ordered Cs0.5Li0.5AgCl2 (I-42m, no. 121) by r²SCAN+rVV10 shifted to the HSE06 gap → refractive index extrapolated to infinite wavelength 1.79, ε_inf 3.19, n(589 nm) 1.82, double refraction at long wavelengths 0.100, birefringence value (Δn) at λ = 589 nm 0.114, Abbe no. 31